Simulation summary

crystal; space group; method; remark; energy of formation [eV/atom]
Sc2AgSi2; No. 127; HSE06; -; -0.69
CuMgInTe3; No. 20; r2SCAN; -; -0.58
SrAu3; No. 166; TM; doubtful: it includes the strain energy of another functional's geometry; -0.38
LaMo2Si2C; No. 123; RPA@r2SCAN; -; -0.46
CaLa6In5; No. 71; r2SCAN; -; -0.54
Cs2RbIn9; No. 119; LDA; doubtful: it includes the strain energy of another functional's geometry; -0.23
Au4CuIn; No. 65; PBEsol; -; -0.06
TlBaLaBr6; No. 163; r2SCAN+rVV10; -; -1.98